First-principles data

Ag2ZnSiO4 (space group Pc, monoclinic), element: Ag by r2SCAN, harmonic -> band-edge frequency ratio f_upper/f_lower of the first phononic bandgap calculated with r2SCAN (1 if no gap exists) 1.02, ZPVE (r²SCAN) 64.1 meV atom⁻¹, r²SCAN-calculated S_vib at 298 K 212.8 J/(mol K), mean vibration frequency of silver atoms with the r²SCAN meta-GGA 75 cm⁻¹, r²SCAN average force constant of silver 51 N/m
TeBr (space group C2/m, monoclinic) by r2SCAN+rVV10, harmonic -> band-edge frequency ratio f_upper/f_lower of the first phononic bandgap calculated with r2SCAN (1 if no gap exists) 1.05, ZPVE (r²SCAN) 18.0 meV atom⁻¹, r²SCAN-calculated S_vib at 298 K 96.4 J/(mol K)
langasite-type BNGS (Ba3Ga3NbSi2O14) by r2SCAN, harmonic -> band-edge frequency ratio f_upper/f_lower of the first phononic bandgap calculated with r2SCAN (1 if no gap exists) 1.09, ZPVE (r²SCAN) 71.6 meV atom⁻¹, r²SCAN-calculated S_vib at 298 K 476 J/(mol K)
CdIn2GeN4 (space group Pmn21, orthorhombic) by r2SCAN, harmonic -> band-edge frequency ratio f_upper/f_lower of the first phononic bandgap calculated with r2SCAN (1 if no gap exists) 1.11, ZPVE (r²SCAN) 66.4 meV atom⁻¹, r²SCAN-calculated S_vib at 298 K 170.4 J/(mol K)